We ran r2SCAN meta-GGA on NbCo4Zn in F-43m and found that its number of 4d electrons per niobium atom in filled states is 4.5, its Nb 4d-band center vs. EF (occupied states) is -3.00 eV, its number of 3d electrons per cobalt atom in filled states is 7.8, its Co 3d-band center vs. EF (occupied states) is -2.83 eV, its number of 3d electrons per zinc atom in filled states is 9.9 and its Zn 3d-band center vs. EF (occupied states) is -7.54 eV.